DFT results

Compound	Symmetry	Case	Functional	Result
YIn2SbTe6	Pm, No. 6	-	DFT (r2SCAN)	hole eff. mass (directional harmonic avg.) 0.352 m_e
ZrFeNiAl	F-43m	-	DFT (r2SCAN)	ωp 3.32 eV; rms band velocity at the Fermi level 3.38 ×10⁵ m/s; λ × ρ0 16.1 ×10⁻¹⁶ Ω m²
Li2SrNpF8	C2, No. 5	-	r2SCAN shifted to the HSE06 gap	n (λ = 589 nm, E at 11° to c) 1.50; refractive index n at 33° from [100] (λ = 589 nm) 1.51; real part of the refractive index for E ∥ b at 589 nm 1.53
Ca3SnO4	P2_1/m, No. 11	-	DFT (r2SCAN)	D_calc 4.05 g/cm^3; energy above the lowest-energy combination of other phases 75 meV atom⁻¹; atomisation energy per atom 5.34 eV atom⁻¹
Ag2GaSnSe4	I-4, No. 82	-	r2SCAN+rVV10	EFG tensor eigenvalue Vzz for Se -16.9 ×10²¹ V/m²; EFG asymmetry parameter η at the Se site 0.82
Ta2HfC3	Immm, No. 71	lattice parameters set to Ta2TiC3 values	SG4	density of electronic states g(E) within roughly 0.2 eV on either side of the Fermi level 0.258 states/eV per atom
Y2CoIr3P4	P-4m2	-	DFT (r2SCAN)	EFG tensor eigenvalue Vzz for Y 0.78 ×10²¹ V/m²; EFG asymmetry parameter η at the Y site 0.49; EFG tensor eigenvalue Vzz for Co -4.88 ×10²¹ V/m²; EFG asymmetry parameter η at the Co site 0.00; unsigned quadrupole coupling constant (QCC) of Co 49.6 MHz; highest ν_NQR(Co) 10.6 MHz
MgCoGa2	P2_1/c, No. 14	-	DFT (r2SCAN)	elastic stiffness constant C46 -1.7 GPa
Ba2BS6	P2_1/c, No. 14	-	r2SCAN+rVV10	rate of change of the band gap with pressure -42.7 meV/GPa; calculated volumetric deformation potential of the energy gap 1.36 eV; calculated V(∂Eg^dir/∂V) 1.16 eV; inverse volume compressibility 31.7 GPa
ordered Hf0.5Zr0.5As	P6_3mc, No. 186	-	DFT (r2SCAN)	g(EF) 0.32 per eV per atom
Al2TeSe4	I4/m, No. 87	temp. 300 K	r2SCAN+rVV10	phonon thermal conductivity in the a direction inside one 100 nm grain 2.6 W/(m K); lattice contribution to the thermal conductivity along b within one grain of size 100 nm 2.6 W/(m K); lattice contribution to the thermal conductivity along c within one grain of size 100 nm 3.8 W/(m K)
IrPtP	P21/c	-	DFT (r2SCAN)	enthalpy of formation -0.43 eV atom⁻¹
WOF4	I4, No. 79	-	r2SCAN+rVV10 shifted to the HSE06 gap	direct absorption onset at α = 1 μm⁻¹ 6.48 eV; calculated absorption onset relative to the band gap 0.18 eV; direct absorption onset at α = 10 μm⁻¹ 7.09 eV; direct optical absorption coefficient α at λ = 589 nm 0.00 per μm; ideal solar cell efficiency for a 0.5 μm thick absorber with direct absorption only 0.0 %
Zr2CrZn	P4/mmm, No. 123	-	r2SCAN + SOC	Cr orbital moment for magnetization along the c axis -0.041 μB; m_orb(Cr) for M ∥ a -0.030 μB
kieserite (MgSO4·H2O)	-	native hydrogen interstitial (H_i), at the chemical potential limit most favorable to the defect	r2SCAN with HSE06 band edges	defect formation energy E^f for a mid-gap Fermi level 2.10 eV
SrZn2O3	Cmmm, No. 65	-	hybrid DFT (HSE06)	calculated min. direct gap 2.773 eV